{"compound": "Pnma IrGe(001) on P-4m2 AlGaAs2(001) [zincblende (100)]", "method": "r²SCAN+rVV10", "minimum interfacial distance [angstrom]": 2.46, "dipole-induced potential shift at the interface [eV]": 0.268}
{"compound": "I41md TaAs(001) on P-62m Pd2Si(11-21)", "method": "r²SCAN+rVV10", "minimum interfacial distance [angstrom]": 2.50}
{"compound": "Ru7B3 (0001) deposited on AgScSe2 (0001), fit 3", "method": "r²SCAN+rVV10", "minimum interfacial distance [angstrom]": 2.39, "dipole-induced potential shift at the interface [eV]": 1.26}
{"compound": "NiAl (110) deposited on Nb2O5 (001)", "method": "r²SCAN+rVV10", "minimum interfacial distance [angstrom]": 1.80, "dipole-induced potential shift at the interface [eV]": -0.17}
{"compound": "Hf (0001) deposited on Sr2B2O5 (001)", "method": "r²SCAN+rVV10", "minimum interfacial distance [angstrom]": 2.06, "dipole-induced potential shift at the interface [eV]": 3.28}
{"compound": "MgGeP2 (001) deposited on SnO (001)", "method": "r²SCAN+rVV10", "minimum interfacial distance [angstrom]": 2.40}
{"compound": "NiSb2 (101) deposited on ScPdSb (100)", "method": "r²SCAN+rVV10", "minimum interfacial distance [angstrom]": 2.70, "dipole-induced potential shift at the interface [eV]": 0.85}
{"compound": "Ca (110) deposited on LaFeO3 (100)", "method": "r²SCAN+rVV10", "minimum interfacial distance [angstrom]": 2.20, "dipole-induced potential shift at the interface [eV]": -0.842}
{"compound": "Be (0001) deposited on MgO (100)", "method": "r²SCAN+rVV10", "minimum interfacial distance [angstrom]": 1.57, "dipole-induced potential shift at the interface [eV]": 1.48}
{"compound": "Ca2ZnN2 (001) deposited on InP (100), fit 2", "method": "r²SCAN+rVV10", "minimum interfacial distance [angstrom]": 1.71}
{"compound": "V3Sn (100) deposited on Bi2MgO6 (100)", "method": "r²SCAN+rVV10", "minimum interfacial distance [angstrom]": 1.69, "dipole-induced potential shift at the interface [eV]": -2.24}
{"compound": "Ni3Sn4 (100) deposited on SiO2 (101) (P41212)", "method": "r²SCAN+rVV10", "minimum interfacial distance [angstrom]": 1.95}